compound  symmetry  method  remark  mixing energy relative to PdAg₅ and PtAg₅ in the Cmmm structure [meV per atom]
monoclinic Ag₁₀PtPd  No. 12  rVV10  doubtful: it includes the strain energy of another functional's geometry  -1.782